DFT results

CaZn5 in P6/mmm, no. 191 | r2SCAN meta-GGA (remark: without LO-TO splitting) | maximum zone-center phonon frequency (no LO-TO splitting): 235 cm^-1
VMnFe4 in F-43m, no. 216, in the VMoFe4 lattice | WC (remark: doubtful) | calculated band gap: 0.00 eV
Ru4ZnSi3 in P4/mmm, no. 123 | r2SCAN meta-GGA | V/N: 12.5 Å³ per atom
β-(In0.25Ga0.75)2O3/β-Al0.25In0.5Ga1.25O3 heterojunction, (−201) orientation, at the in-plane lattice constant of β-(In0.25Ga0.75)2O3 | a dielectric-dependent hybrid with spin–orbit coupling (remark: this method failed a lab check: barrier for holes) | VBM of β-(In0.25Ga0.75)2O3 relative to β-Al0.25In0.5Ga1.25O3: -0.059 eV
SrPb4Se5 in Immm, no. 71, in the SrSn4Se5 lattice | HSE06 hybrid DFT | calculated band gap: 1.23 eV
K6OSe2 in P-3m1, no. 164 | HSE06 hybrid DFT | V/N: 29.1 Å³ per atom
Ca4Ti3O10 in Pbca, (001) surface, ending in O over Ca, from the bulk band edges | HSE06 hybrid DFT | VBM depth below vacuum: 5.24 eV
NiPtCu2 in C2/m, no. 12 | r²SCAN+rVV10 | net magnetic moment μ: 0.10 μB per atom
LaNb3O9 in P21/m | HSE06 hybrid DFT | calculated band gap: 4.03 eV [expt.: LaNb3O9 (perovskite): band gap 3.22 eV]
ScHf2N3 in P-3m1 | r2SCAN meta-GGA | principal EFG component Vzz at the Sc site: 0.11 ×10²¹ V/m² | asymmetry parameter of the electric field gradient at Sc: 0.00 | magnitude of the Sc quadrupole coupling constant: 0.591 MHz | highest zero-field quadrupole resonance frequency of the Sc nuclei: 0.127 MHz | principal EFG component Vzz at the Hf site: 0.03 ×10²¹ V/m²
MnTcF6 in Fm-3m, no. 225, alternating spin-up and spin-down (001) planes | HSE06+BSE | lowest direct exciton binding energy: 2.051 eV
MnGa in P213, no. 198, at 10 gigapascals | HSE06 hybrid DFT | net magnetic moment μ: 1.71 μB per atom
TiPtSi2 in Pmmm, -3% uniaxial strain along [010] | PET-MAD-S 1.6 (machine-learned potential) (remark: doubtful: it relaxed to a cell whose proportions differ from the given one's by over 8%) | energy difference ΔE with respect to the unstrained lattice: 5.034 meV atom⁻¹ | uniaxial tensile stress (negative in compression): -3.788 GPa
K2Ni3S4 in Fddd, no. 70, mobile electrons | HSE06 with spin–orbit coupling | peak thermoelectric power factor per relaxation time at room temperature: 23 ×10¹⁰ W/(m K² s) | peak thermoelectric power factor per relaxation time at 600 K: 40 ×10¹⁰ W/(m K² s) | peak thermoelectric power factor per relaxation time at 900 K: 45 ×10¹⁰ W/(m K² s)
Ca2In8Ga in P4/mmm, no. 123 | r2SCAN meta-GGA | unscreened plasma frequency: 5.49 eV | RMS Fermi velocity: 8.52 ×10⁵ m/s | figure of merit ρ0λ: 15.0 ×10⁻¹⁶ Ω m² | minimum plasma frequency: 4.93 eV | plasma frequency along the direction where it is highest: 5.75 eV | ρλ along the most favorable axis: 14.4 ×10⁻¹⁶ Ω m²
Ru2CoAl3 in P4/mmm, (101) surface, 13.9 Å film | HISS (remark: doubtful: the cells may be in different spin or electronic states, so their differences needn't come from the stated change) | WF: 4.06 eV